At the PBE0 level, strontium at the lanthanum position adjacent to a vacancy on the aluminum sublattice in rhombohedral AlLaO3 (remark: a level of Sr_La–v_Al may be missing) shows a binding energy (positive if they attract) (Sr_La(-1) + v_Al(-3) → Sr_La–v_Al(-4)) of -0.40 eV.

According to DFT (r2SCAN), Zn on Ga's site next to interstitial H in β-Ga2O3 (space group C2/m) has a binding energy (positive if they attract) (Zn_Ga(0) + H_i(+1) → Zn_Ga–H_i(+1)) of 0.38 eV and a binding energy (positive if they attract) (Zn_Ga(-1) + H_i(+1) → Zn_Ga–H_i(0)) of 0.75 eV.

According to hybrid DFT (HSE06), carbon at the aluminum position adjacent to hafnium at the aluminum position in α-Al2O3 (space group No. 167) has a binding energy (positive if they attract) (C_Al(+1) + Hf_Al(+1) → C_Al–Hf_Al(+2)) of 0.72 eV.

According to hybrid DFT (HSE06), zinc at the gallium position adjacent to a vacancy on the gallium sublattice in zinc blende GaP (space group No. 216) (remark: Zn_Ga–v_Ga(0) can rearrange into a lower defect; the host may rearrange around Zn_Ga–v_Ga(0); Zn_Ga–v_Ga can rearrange into a lower defect; v_Ga can rearrange into a lower defect) has a binding energy (positive if they attract) (Fermi level at the valence band's top) of 0.78 eV and a binding energy (positive if they attract) (between neutral defects) of 0.78 eV.